First-principles data

According to r2SCAN+D4, Au3Al2 in Pnma has a unit-cell volume (20 atoms) of 349.3 Å³.
At the DFT (LDA) level, hexagonal OZr shows a volume of the conventional unit cell (6 atoms) of 74.14 Å³.
According to r2SCAN+rVV10, AuCl₆Y in C2 has a cell volume of 451.8 Å³, a number of formula units Z of 2 and a volume per atom of 28.24 Å³.
At the r2SCAN+rVV10 level, As₂Ba₂CuLi in P6̄m2 shows a unit cell volume (6 atoms) of 154.0 Å³.